Calculated properties

* rhombohedral AlIn$_5$P$_2$As$_4$ (space group R3): MACE-MPA-0 (machine-learned potential) volume of the conventional unit cell (hexagonal axes, Z = 3) 988.2 Å³
* monoclinic Zn$_2$Cd$_2$TeS$_3$ (space group Cm): r²SCAN unit cell volume (16 atoms) 392.8 Å³
* orthorhombic PtI$_2$Br$_2$ (space group Cmmm): rev-vdW-DF2 volume of the conventional unit cell (Z = 2) 299.4 Å³
* phenacite-type MoLi$_2$O$_4$: r²SCAN unit-cell volume (hexagonal axes, 126 atoms) 1691 Å³